First-principles data

r²SCAN run on Gd3Ni8Al in P63/mmc finished: net magnetization = 1.75 μB per atom
HISS run on TaRuPt4 in F-43m finished: net magnetization = 0.24 μB per atom